DFT results

B2Al5P7 in R3m, rhombohedral | optPBE-vdW | calculated minimum vertical band gap: 1.200 eV